Calculated properties

Compound	Space group	Theory	Remark	Energy of formation [eV/atom]	experiment
titanium beryllium silicide Ti3Be7Si2	R3m, #160	r2SCAN meta-GGA	-	-0.34	-
Cs2TeI2Cl4	I4/mmm, #139	r²SCAN+rVV10	-	-1.38	-
Ga2AlSbO7	Cm, #8	r2SCAN meta-GGA	-	-2.00	-
CoSrO2F	Pnma, #62	r²SCAN+U	-	-2.52	-
BiPoO4	Cc, #9	r2SCAN meta-GGA	-	-1.06	-
germanium(IV) oxide	P21/c, #14	HSE06 hybrid DFT	doubtful: it includes the strain energy of another functional's geometry	-1.68	GeO2 (hexagonal, P3121): formation enthalpy = -551 kJ/mol (298 K)
intermetallic Au2AgCu2Zn2	C2/m, #12	HSE06 hybrid DFT	-	-0.12	-
barium manganese plutonium oxide Ba3Mn2PuO9	P-3m1, #164	r²SCAN+U	-	-2.81	-
molybdenum platinum germanide MoPtGe	P21/m, #11	GGA-PBEsol	-	-0.22	-
PZT 20/80	Cmm2, #35	r2SCAN meta-GGA	-	-2.57	-
palladium copper boride Pd12CuB4	Im-3, #204	r2SCAN meta-GGA	-	-0.19	-
vanadium gallium nitride V3GaN	Cmcm, #63	GGA-PBEsol	-	-0.80	-
intermetallic MgTaCu4	F-43m, #216	vdW-DF-C09	doubtful: it includes the strain energy of another functional's geometry	0.09	-
lanthanum nickel palladium oxide La2NiPdO6	C2/m, #12	r²SCAN+U	-	-2.42	-
TiMo3S2Te6	P3m1	SevenNet-l3i5 (machine-learned potential)	doubtful: it includes the strain energy of another functional's geometry	-0.45	-
Cd3S2Se	P-4m2, #115	r2SCAN meta-GGA	-	-0.80	-
intermetallic LaCu2	P6/mmm, #191	optB86b-vdW	-	-0.23	-
TbSmGeCl2	P3m1, #156	r²SCAN+rVV10	-	-1.96	-
Li4Rb4TeSe3	I4mm, #107	SCAN	doubtful: it includes the strain energy of another functional's geometry	-1.33	-
lithium copper bismuth sulfide Li2CuBiS4	I-42m, #121	MS2	doubtful: it includes the strain energy of another functional's geometry	-0.60	-
Ba2Pd6ZnGa	C2/m	r2SCAN meta-GGA	-	-0.60	-
Ag2ZnGeSe4	I-42m	AM05	doubtful: it includes the strain energy of another functional's geometry	-0.27	-
silver zinc indium telluride AgZnInTe3	Cm, #8	r²SCAN+rVV10	-	-0.38	-
Re3Te4Br	P-1	r²SCAN+rVV10	-	-0.24	-